Computed values

compound & symmetry & functional & volume [Å³ per atom] \\
\hline
TaCoIrAl & F$\bar{4}$3m & r2SCAN meta-GGA & 14.3 \\